DFT results

[a learned potential, quasi-harmonic to first order, at constant pressure, on a structure that the potential relaxed and DFT didn't] monoclinic Ni3Te2 in P2_1/m, No. 11: MLIP-predicted specific heat at constant pressure at 300 K = 121.5 J/(mol K)
[a learned potential, quasi-harmonic to first order, at constant pressure, without any electrons' part, on a structure that the potential relaxed and DFT didn't] cubic Ga6Ca4O13 in I-43m, No. 217: MLIP-predicted specific heat at constant pressure at 300 K = 432 J/(mol K)
[a learned potential, quasi-harmonic to first order, at constant pressure, without any electrons' part, on a structure that the potential relaxed and DFT didn't] cubic Zr2HfN4 in Fd-3m, No. 227: MLIP-predicted specific heat at constant pressure at 300 K = 133.0 J/(mol K)
[a learned potential, quasi-harmonic to first order, at constant pressure, without any electrons' part, on a structure that the potential relaxed and DFT didn't] calcite-type AlBO3: MLIP-predicted specific heat at constant pressure at 300 K = 69.0 J/(mol K)
[a learned potential, quasi-harmonic to first order, at constant pressure, without any electrons' part, on a structure that the potential relaxed and DFT didn't] triclinic TaTiMg2O6 in P1, No. 1: MLIP-predicted specific heat at constant pressure at 300 K = 186 J/(mol K)
[a learned potential, quasi-harmonic to first order, at constant pressure, without any electrons' part, on a structure that the potential relaxed and DFT didn't] orthorhombic Co6Fe4MnSi in Immm, No. 71: MLIP-predicted specific heat at constant pressure at 300 K = 274 J/(mol K)
[a learned potential, quasi-harmonic to first order, at constant pressure, without any electrons' part, on a structure that the potential relaxed and DFT didn't] In5Al7O18 in P-31m: MLIP-predicted specific heat at constant pressure at 300 K = 528 J/(mol K)
[a learned potential, quasi-harmonic to first order, at constant pressure, without any electrons' part, on a structure that the potential relaxed and DFT didn't] tetragonal PON in I4_1/a, No. 88: MLIP-predicted specific heat at constant pressure at 300 K = 40.8 J/(mol K)
[a learned potential, quasi-harmonic to first order, at constant pressure, without any electrons' part, on a structure that the potential relaxed and DFT didn't] tetragonal Mo5Si3 in I4/mcm: MLIP-predicted specific heat at constant pressure at 300 K = 177.6 J/(mol K) [measured: heat capacity = 43.095 cal/(mol K) (298 K)]
[a learned potential, quasi-harmonic to first order, at constant pressure, on a structure that the potential relaxed and DFT didn't] orthorhombic Al2SiO5 in Pnnm, No. 58: MLIP-predicted specific heat at constant pressure at 300 K = 122.4 J/(mol K) [measured: heat capacity = 122.7 J/(mol K) (andalusite, single crystal, 298 K)]
[a learned potential, quasi-harmonic to first order, at constant pressure, without any electrons' part, on a structure that the potential relaxed and DFT didn't] orthorhombic Si5As2 in Cmcm, No. 63: MLIP-predicted specific heat at constant pressure at 300 K = 144.9 J/(mol K)
[a learned potential, quasi-harmonic to first order, at constant pressure, on a structure that the potential relaxed and DFT didn't] TaSi2 in P6222: MLIP-predicted specific heat at constant pressure at 300 K = 66.0 J/(mol K) [measured: heat capacity = 15.624 cal/(mol K) (298 K)]
[a learned potential, quasi-harmonic to first order, at constant pressure, without any electrons' part, on a structure that the potential relaxed and DFT didn't] cubic Au7Pt in Fm-3m, No. 225: MLIP-predicted specific heat at constant pressure at 300 K = 200.8 J/(mol K)
[a learned potential, quasi-harmonic to first order, at constant pressure, without any electrons' part, on a structure that the potential relaxed and DFT didn't] scheelite-type ZrGeO4: MLIP-predicted specific heat at constant pressure at 300 K = 105.6 J/(mol K)
[a learned potential, quasi-harmonic to first order, at constant pressure, on a structure that the potential relaxed and DFT didn't] orthorhombic NiLiAsO4 in Imma, No. 74: MLIP-predicted specific heat at constant pressure at 300 K = 126.7 J/(mol K)
[a learned potential, quasi-harmonic to first order, at constant pressure, without any electrons' part, on a structure that the potential relaxed and DFT didn't] Ti3SiO in Cmcm: MLIP-predicted specific heat at constant pressure at 300 K = 104.5 J/(mol K)
[a learned potential, quasi-harmonic to first order, at constant pressure, on a structure that the potential relaxed and DFT didn't] orthorhombic NiPr in Cmcm, No. 63: MLIP-predicted specific heat at constant pressure at 300 K = 49.4 J/(mol K)
[a learned potential, quasi-harmonic to first order, at constant pressure, without any electrons' part, on a structure that the potential relaxed and DFT didn't] triclinic Sc2GeS5 in P-1, No. 2: MLIP-predicted specific heat at constant pressure at 300 K = 177.6 J/(mol K)
[a learned potential, quasi-harmonic to first order, at constant pressure, on a structure that the potential relaxed and DFT didn't] Mg6Ni16As7 in Fm-3m: MLIP-predicted specific heat at constant pressure at 300 K = 693 J/(mol K)
[a learned potential, quasi-harmonic to first order, at constant pressure, without any electrons' part, on a structure that the potential relaxed and DFT didn't] monoclinic GaIn5Ni3Li6O15 in C2/c, No. 15: MLIP-predicted specific heat at constant pressure at 300 K = 609 J/(mol K)
[a learned potential, quasi-harmonic to first order, at constant pressure, without any electrons' part, on a structure that the potential relaxed and DFT didn't] hexagonal TiMgO2 in P6_3/mmc, No. 194: MLIP-predicted specific heat at constant pressure at 300 K = 73.2 J/(mol K)
[a learned potential, quasi-harmonic to first order, at constant pressure, without any electrons' part, on a structure that the potential relaxed and DFT didn't] rock-salt LaSb: MLIP-predicted specific heat at constant pressure at 300 K = 49.4 J/(mol K)
[a learned potential, quasi-harmonic to first order, at constant pressure, without any electrons' part, on a structure that the potential relaxed and DFT didn't] orthorhombic CoB in Pnma, No. 62: MLIP-predicted specific heat at constant pressure at 300 K = 36.4 J/(mol K) [measured: heat capacity = 34.6 J/(mol K) (B27, 298 K)]
[a learned potential, quasi-harmonic to first order, at constant pressure, without any electrons' part, on a structure that the potential relaxed and DFT didn't] CuGa2AsS2 in I-4m2: MLIP-predicted specific heat at constant pressure at 300 K = 136.8 J/(mol K)
[a learned potential, quasi-harmonic to first order, at constant pressure, without any electrons' part, on a structure that the potential relaxed and DFT didn't] cubic K2CsAs in Fm-3m, No. 225: MLIP-predicted specific heat at constant pressure at 300 K = 106.8 J/(mol K)
[a learned potential, quasi-harmonic to first order, at constant pressure, on a structure that the potential relaxed and DFT didn't] tetragonal HgPt5P in P4/mmm, No. 123: MLIP-predicted specific heat at constant pressure at 300 K = 170.8 J/(mol K)
[a learned potential, quasi-harmonic to first order, at constant pressure, without any electrons' part, on a structure that the potential relaxed and DFT didn't] monoclinic TaON in P2_1/c, No. 14: MLIP-predicted specific heat at constant pressure at 300 K = 52.8 J/(mol K)
[a learned potential, quasi-harmonic to first order, at constant pressure, without any electrons' part, on a structure that the potential relaxed and DFT didn't] monoclinic ZnIr2Ru3Si4 in C2/m, No. 12: MLIP-predicted specific heat at constant pressure at 300 K = 229 J/(mol K)
[a learned potential, quasi-harmonic to first order, at constant pressure, on a structure that the potential relaxed and DFT didn't] cubic PbMg23Sr6 in Fm-3m, No. 225: MLIP-predicted specific heat at constant pressure at 300 K = 735 J/(mol K)
[a learned potential, quasi-harmonic to first order, at constant pressure, on a structure that the potential relaxed and DFT didn't] cubic CdNi in Fd-3m, No. 227: MLIP-predicted specific heat at constant pressure at 300 K = 49.0 J/(mol K)
[a learned potential, quasi-harmonic to first order, at constant pressure, on a structure that the potential relaxed and DFT didn't] rhombohedral Al2O3 in R-3c, No. 167: MLIP-predicted specific heat at constant pressure at 300 K = 78.5 J/(mol K) [measured: heat capacity = 78.99 J/(mol K) (α (corundum), 298 K)]
[a learned potential, quasi-harmonic to first order, at constant pressure, without any electrons' part, on a structure that the potential relaxed and DFT didn't] Ba4BiAsO in I4mm: MLIP-predicted specific heat at constant pressure at 300 K = 171.5 J/(mol K)